DFT results

PbAt$_{2}$ (P6$_{3}$mc) | r2SCAN+rVV10 | in-plane electron effective mass m*$_{ab}$: 0.19 m_e | electron effective mass along c: 0.57 m_e
cubic LaS(100) deposited on orthorhombic PtGe$_{2}$(010) | r2SCAN+rVV10 | work of separation per unit area: 1.82 J m-2 | minimum atom–atom distance between film and substrate: 3.09 Å | contact potential across the interface: -2.77 eV
Ag2ScPd2 (C2/m) | GGA-PBEsol | volume per atom: 16.3 Å^3/atom
yttrium oxide (Ia$\bar{3}$), v$_\text{Y}$-mediated Mg$_\text{Y}$ diffusion, bixbyite, net charge -4 | r²SCAN (remark: The guest and the vacancy have formal charges of one sign, so they may repel, and be kept together only by the definition) | migration barrier for 3D diffusion: 2.31 eV | highest saddle-point energy for solute jumps: 1.70 eV